Computed values

Crystal & Symmetry & System & Method & Remark & Result \\
\hline
Sb3Se2 & R-3m & - & r2SCAN+SOC & - & DOS within ~0.2 eV of E$_{F}$ 0.592 states/eV per atom \\
MnAu5 & P-62m & at 3 GPa & TM & - & DOS within ~0.2 eV of E$_{F}$ 0.413 states/eV per atom; spin polarization near E$_{F}$ -29.46 %; max. atomic spin moment m$_{s}$ 4.019 μ_B \\
MoCu$_{3}$Al$_{2}$ & P4/mmm & - & HSE & - & DOS within ~0.2 eV of E$_{F}$ 0.164 states/eV per atom \\
RuAgO$_{4}$ & P$\bar{1}$ & (010) facet, thickness t = 9.6 Å & r²SCAN & - & DOS within ~0.2 eV of E$_{F}$ 0.323 states/eV per atom \\
MgIrRhAl & F-43m & +1% biaxial strain in the (001) plane & optB88-vdW & - & DOS within ~0.2 eV of E$_{F}$ 0.276 states/eV per atom; average electron speed at the Fermi level 9.073 10⁵ m/s; strain energy E$_{s}$ 2.724 meV atom⁻¹; mean in-plane stress (negative in compression) 2.996 GPa \\
HfTaSi$_{2}$ & P4/mmm & - & GGA-PBEsol & - & DOS within ~0.2 eV of E$_{F}$ 0.601 states/eV per atom; average electron speed at the Fermi level 5.291 10⁵ m/s; Drude plasma energy ħω_p averaged over directions 6.917 eV; in-plane Drude plasma frequency 6.970 eV; unscreened plasma frequency along c 6.810 eV; ρ$_{0λ}$ averaged over transport directions 7.342 10⁻¹⁶ Ω m² \\
Ti$_{3}$Ga & I4/mmm & - & HSE & - & DOS within ~0.2 eV of E$_{F}$ 0.543 states/eV per atom; average electron speed at the Fermi level 4.028 10⁵ m/s \\
GaB$_{4}$P$_{4}$Sb & Imm2 & - & v2-sregTM & - & DOS within ~0.2 eV of E$_{F}$ 0.030 states/eV per atom \\
1T-NbSe$_{2}$ & P$\bar{3}$m1 & uniaxial strain ∥ [1$\bar{1}$00]: +1.5%, transverse dimensions constant & vdW-DF-cx & - & DOS within ~0.2 eV of E$_{F}$ 0.621 states/eV per atom; average electron speed at the Fermi level 4.412 10⁵ m/s; strain energy E$_{s}$ 2.183 meV atom⁻¹; uniaxial stress (tension positive) 1.877 GPa \\
alpha-Sr$_{2}$VO$_{4}$ & - & - & TM & - & DOS within ~0.2 eV of E$_{F}$ 0.332 states/eV per atom; spin polarization near E$_{F}$ 88.10 %; max. atomic spin moment m$_{s}$ 0.910 μ_B \\
Ba6Mg2In & Fmmm & (001) surface, 9.1 Å film & r2SCAN+SOC & doubtful & DOS within ~0.2 eV of E$_{F}$ 1.149 states/eV per atom \\
L12 TiPd$_{3}$ & Pm$\bar{3}$m & -3% (111) biaxial strain, out-of-plane dimension fixed & optPBE-vdW & - & DOS within ~0.2 eV of E$_{F}$ 0.582 states/eV per atom; average electron speed at the Fermi level 2.139 10⁵ m/s; strain energy E$_{s}$ 40.92 meV atom⁻¹; mean in-plane stress (negative in compression) -15.49 GPa \\